Calculated properties

Compound & Space group & Case & Method & Remark & Result \\
\hline
orthorhombic Y$_6$RuRh$_5$ & Cmmm & - & DFT-r2SCAN & - & formation energy -0.79 eV/atom \\
MoSn2S3Se3 & R3 & - & r2SCAN+rVV10 & - & calculated band gap 0.00 eV \\
Mg2ZrO4 & R-3m & - & DFT-r2SCAN & - & density 4.29 g/cm³; energy above competing phases 145 meV/atom; cohesive energy 6.08 eV/atom \\
tetragonal MnSn$_2$O$_6$ & P4$_2$/mnm & - & r2SCAN+U & - & hole mass (in the ab plane) 1.5 m_e; hole mass (along c) 1.9 m_e \\
monoclinic Cu$_6$Zn$_3$Sn$_3$Se$_4$S$_8$ & Cm & temperature: 300, mass of: S, mass: 97.0 & Boltzmann equation in r2SCAN, with S's mass set to 97 & - & share of the heat-carrying phonons' scattering that is by four-phonon collisions at 300 K by the Boltzmann equation in r2SCAN, with one element's mass changed 13.1 %; free path beyond which half of the heat is carried at 300 K by the Boltzmann equation in r2SCAN, with one element's mass changed 138.7 nm; lattice thermal conductivity along a at 300 K by the Boltzmann equation in r2SCAN, with one element's mass changed 6.42 W/(m K); lattice thermal conductivity along b at 300 K by the Boltzmann equation in r2SCAN, with one element's mass changed 6.52 W/(m K); lattice thermal conductivity along c at 300 K by the Boltzmann equation in r2SCAN, with one element's mass changed 5.66 W/(m K) \\
tetragonal FePt$_4$CuGa$_2$ & P4/mmm & - & DFT-r2SCAN & - & sizes of spin moments (with spin-orbit coupling, Fe) 3.30 μB; net spin moment (with spin-orbit coupling) 3.58 μB per formula unit \\
La2ScPt3Ga4 & P-4m2 & - & DFT-r2SCAN & - & interband ε2 (0.5 eV) 57; interband ε2 (0.75 eV) 48; interband ε2 (1 eV) 39; interband ε2 (1.25 eV) 23; interband ε2 (1.5 eV) 19; interband ε2 (2 eV) 17 \\
tetragonal AuAlTiSe$_4$ & I$\bar{4}$ & - & CAM-B3LYP & - & onset of strong absorption (10 per μm) 4.820 eV; reflectance at 589 nm 17.93 %; refractive index at 589 nm 2.469; extinction coefficient at 589 nm 0.000; refractive index at 193 nm 2.391; extinction coefficient at 193 nm 1.729 \\
cubic RuIrGaAl & F$\bar{4}$3m & - & DFT-r2SCAN & - & absorption of a small sphere in water (400 to 700 nm) 15 μm²/μm³; absorption of a small sphere in water (700 to 1350 nm) 14 μm²/μm³ \\
monoclinic Cs$_3$AlP$_2$ & P2$_1$/c & - & r2SCAN+rVV10 & - & energy above hull 1 meV/atom; cohesive energy 2.84 eV/atom; density 3.62 g/cm³ \\
Ca2SnS3 & Immm & - & DFT-r2SCAN & - & mean electron effective mass 0.22 m_e \\
triclinic CuAg$_3$Ge$_2$S$_4$Te$_2$ & P1 & - & DFT-PBEsol & - & volume 23.2 Å³/atom \\
amorphous Al59Li34Si7 oxide & - & - & r2SCAN+rVV10 & a learned potential made the glass & mean Born charge (Al) 2.59 e; mean Born charge (Li) 1.05 e; mean Born charge (O) -1.75 e; mean Born charge (Si) 3.02 e \\
monoclinic K$_3$VF$_6$ & C2/m & - & r2SCAN+U & - & energy above hull 5 meV/atom; density 2.83 g/cm³ \\
tetragonal Mg$_2$SnAs$_2$Se & I$\bar{4}$m2 & temperature: 300 & Boltzmann equation in r2SCAN & - & mean lattice thermal conductivity in r2SCAN at 300 K 14.6 W/(m K); lattice thermal conductivity in its worst direction at 300 K by the Boltzmann equation in r2SCAN 9.17 W/(m K); ratio of the best direction's lattice thermal conductivity to the worst's at 300 K by the Boltzmann equation in r2SCAN 1.88; mean width of the phonons, as a share of their frequency, at 300 K by the Boltzmann equation in r2SCAN 0.69 %; share of the lattice thermal conductivity that is tunnelling between modes at 300 K by the Boltzmann equation in r2SCAN 0.44 % \\
FeGe4P4 & P1 & - & DFT-r2SCAN & - & strongest Raman line 419 cm-1; strongest Raman line percent of area 14; strongest Raman line efficiency 5500 ×10⁻⁹ per cm per sr; total Raman efficiency 40000 ×10⁻⁹ per cm per sr; mean electronic permittivity 16.51 \\
hexagonal W$_2$Be$_2$C$_3$(10$\bar{1}$0) & P6$_3$/mmc & - & DFT-r2SCAN & - & work function 3.88 eV \\
Y2Al & Pnma & (001) surface, ending in Y over Al & DFT-r2SCAN & - & surface energy 1.24 J/m2 \\
Fd$\bar{3}$m MgAl$_2$O$_4$(100) with an I4$_1$md NbAs(001) overlayer & - & - & r2SCAN+rVV10 & - & shortest distance across 1.97 Å \\
hexagonal Ti$_{10}$Ge$_3$As$_3$ & P$\bar{6}$2m & - & DFT-r2SCAN & - & wavelength (dip in reflectance) 600 nm; reflectance (dip in reflectance) 48 % \\
rhombohedral SrCu$_2$Ga & R$\bar{3}$m & - & DFT-r2SCAN & - & percent change of axes for 1 percent of volume (a) 0.25; percent change of axes for 1 percent of volume (c) 0.51 \\
tetragonal Pd$_5$AlI$_2$ & I4/mmm & - & r2SCAN+rVV10 & - & calculated band gap 0.00 eV \\
hexagonal PdAu$_6$Sn & P$\bar{6}$m2 & - & DFT-r2SCAN & - & mean interband ε2 from 800 to 2500 nm 52 \\
MgHg2CdSe4 & I-42m & (001) surface, ending in half a plane of Hg over 2 Se, from the bulk band edges & DFT-HSE06 & - & surface electron affinity 4.91 eV \\
trigonal BaLaIr & P$\bar{3}$m1 & - & r2SCAN+rVV10 & - & layer thickness between outermost nuclei 7.85 Å; layer strain when freed 0.3 %; layer spacing in the crystal 12.49 Å; shortest contact between layers 4.59 Å \\
rhombohedral TlBa$_3$IrO$_6$ & R$\bar{3}$c & - & DFT-r2SCAN & - & hole mass (in the ab plane) 7.9 m_e; hole mass (along c) 1.1 m_e \\
monoclinic Ca$_2$MnIrO$_6$ & C2/m & - & r2SCAN+U & - & field gradient Vzz (Ca) -3.25 ×10²¹ V/m²; field gradient's asymmetry (Ca) 0.63; quadrupole coupling size (Ca) 3.21 MHz; highest NQR line (Ca) 0.659 MHz \\
BaAl2Si2O8 & C2/c & at 600 K & DFT-r2SCAN & - & frequency below which heat is carried in 100 nm grains (50%) 84 cm-1; frequency below which heat is carried in 100 nm grains (90%) 563 cm-1 \\
tetragonal YSnTe & P4/nmm & - & r2SCAN+rVV10 & - & interband ε2 (3 eV) 12; interband ε2 (5 eV) 13 \\
tetragonal La$_3$O$_4$Cl & P4/mmm & - & PET-MAD-S 1.6 (machine-learned potential) & - & lowest optical phonon at the zone centre (negative if imaginary) 40.61 cm⁻¹ \\
tetragonal ThNi$_2$Si$_2$(103) & I4/mmm & outermost layer Ni, subsurface Si & DFT-r2SCAN & - & work function 3.93 eV \\
triclinic Ca$_2$ZrTiSi$_2$O$_{10}$ & P$\bar{1}$ & substitutional Mn impurity at the Zr site & r2SCAN with HSE06 band edges & further charges may be stable & transition level below conduction band (+2/+1) 4.45 eV; transition level above valence band (0/-1) 2.88 eV; transition level below conduction band (0/-1) 2.14 eV; transition level above valence band (-1/-2) 4.10 eV; transition level below conduction band (-1/-2) 0.91 eV \\